Calculated properties

Calculations on orthorhombic Pt₂B (010) in Pnnm (Pt-terminated, with B beneath) with r2SCAN yield an outward shift δz of outer Pt atoms with respect to mid-slab of -0.13 Å. With PBEsol, we obtain for tetragonal Ru₃CuAl₄ in P4/mmm an average DOS within approximately ±0.2 eV of the Fermi level of 0.356 states/eV per atom, an isotropic shear modulus μ (Hill approximation) of 105.3 GPa, a modulus of elasticity (Hill average) of 267.7 GPa, a C11 of 353.1 GPa, a C12 of 91.57 GPa and a C13 of 141.7 GPa. With r²SCAN+rVV10, we obtain for orthorhombic BaSrSb₃ (101) in Pnna a vacuum work function of 3.40 eV. With r²SCAN+rVV10, we obtain for melt-quenched amorphous Bi₂₀.₂Te₁₆.₅O₆₃.₃ (remark: a learned potential made the glass) a constant-volume specific heat (harmonic approximation, 100 K) of 0.152 J g⁻¹ K⁻¹, a constant-volume specific heat (harmonic approximation, 150 K) of 0.200 J g⁻¹ K⁻¹, a constant-volume specific heat (harmonic approximation, 200 K) of 0.235 J g⁻¹ K⁻¹, a constant-volume specific heat (harmonic approximation, 250 K) of 0.260 J g⁻¹ K⁻¹, a constant-volume specific heat (harmonic approximation, 300 K) of 0.278 J g⁻¹ K⁻¹ and a constant-volume specific heat (harmonic approximation, 400 K) of 0.300 J g⁻¹ K⁻¹. Calculations on cubic CuTi₂Se₄ in Fd3̄m with r2SCAN yield a magnetic moment at the Cu site of -0.04 μ_B, a magnetic moment at the Ti site of 0.46 μ_B and a magnetic moment at the Se site of -0.03 μ_B. With r²SCAN+SOC, we obtain for IrSiS in P21/c (remark: The undoped crystal's own electrons and holes change the coefficient by 10 μV/K or more up to 10¹⁸ per cm³ at 900 K, and the second set's often at heavier doping and lower temperature too. Those values hang on the gap, and on giving electrons and holes the same relaxation time. r2SCAN usually makes a gap too narrow. HSE06 gives these bands a gap of 1.75 eV) an intrinsic thermopower along the most conductive direction at 600 K of 85 uV/K, an intrinsic thermopower along the most conductive direction at 900 K of 25 uV/K, an intrinsic Seebeck coefficient along the second most conductive axis at 600 K of 427 uV/K, an intrinsic Seebeck coefficient along the second most conductive axis at 900 K of 418 uV/K, a Seebeck coefficient α without doping (third most conductive axis, T = 600 K) of 648 uV/K and a Seebeck coefficient α without doping (third most conductive axis, T = 900 K) of 354 uV/K. Calculations on tetragonal CrFe₂Rh₉ in P4/mmm with r2SCAN yield a Bader volume averaged over Cr sites of 9.5 Å3, a Bader volume averaged over Fe sites of 9.9 Å3 and a Bader volume averaged over Rh sites of 14.7 Å3. Calculations on an Ir atom occupying a Ta lattice site (Ir_Ta) in B-Ta₂O₅ in C2/c with HSE06 yield a FWHM at 300 K of the luminescence from electron capture by a centre of charge 0 of 0.69 eV.